With r2SCAN with HSE06 band edges, we obtain for N substituting for O in rhombohedral lanthanum oxide fluoride (Δμ at the growth limit of lowest defect ΔH<sub>f</sub>) a formation energy with Fermi level in mid gap of 1.06 eV.

Calculations on orthorhombic SrPd<sub>6</sub>Ag<sub>6</sub> [Immm, orthorhombic] with r²SCAN yield a reflectance (450 nm) of 49 %, a reflectance (550 nm) of 53 %, a reflectance (633 nm) of 59 % and a reflectance (650 nm) of 60 %.

With r²SCAN, we obtain for C at an interstitial site in amorphous lanthanum-aluminum-oxygen (20 at.% La, 20 at.% Al and 60 at.% O) (site-to-site average) (remark: the same calculation in HSE06 failed its lab check; a learned potential made the glass) a transition level above valence band (-2/-3) of 3.12 eV, a transition level above valence band (-3/-4) of 3.07 eV, a transition level above valence band (+4/+2) of 1.72 eV, a transition level above valence band (+2/0) of 2.78 eV, a transition level above valence band (+1/-1) of 2.74 eV and a transition level above valence band (-1/-3) of 3.14 eV.

With HSE, we obtain for HfAu5 [P-62m] a calculated band gap of 0.00 eV.

With r²SCAN, we obtain for cubic Tb<sub>4</sub>PtGa<sub>12</sub> [Im-3m, cubic] a plasma energy of 3.5 eV, a root mean square Fermi speed of 0.67 ×10⁶ m/s, a coupling weighted logarithmic mean phonon energy of 13 meV, a coupling weighted root mean square phonon energy of 16 meV, a lambda times mean square phonon energy of 74 meV² and a phonon energy below which half of lambda lies of 14 meV.

Calculations on monoclinic La<sub>2</sub>Pd<sub>2</sub>Au<sub>3</sub> [C2/m, monoclinic] with r²SCAN (remark: metallic, and in good metals electrons carry most of the heat) yield a bulk over shear modulus of 3.87, a longitudinal sound speed of 3.39 km/s, a transverse sound speed of 1.49 km/s, a mean sound speed of 1.68 km/s, a Debye temperature of 179 K and a minimum lattice thermal conductivity of 0.46 W/(m K).

With AM05, we obtain for hexagonal Hg<sub>3</sub>AsS<sub>4</sub>Br [P6<sub>3</sub>mc, hexagonal] a lattice constant a of 7.442 Å and a lattice constant c of 10.073 Å. Experimentally, Hg3AsS4Br (P63mc) has a = 7.43, c = 9.364 Å (hexagonal).

Calculations on tetragonal Zn<sub>2</sub>OS [I-42d, tetragonal] with HSE yield a calculated least direct gap of 2.48 eV, a density of 4.81 g/cm³ and an energy above competing phases of 72 meV/atom.